Simulation summary

MnCr(PO4)2 [P1, triclinic]; r²SCAN+U; energy above hull: 79 meV/atom; density: 3.53 g/cm³
Na4Ni5(PO4)2(P2O7)2 [P2_1/c, monoclinic]; r²SCAN+U; energy above hull: 0.0 meV/atom; density: 3.62 g/cm³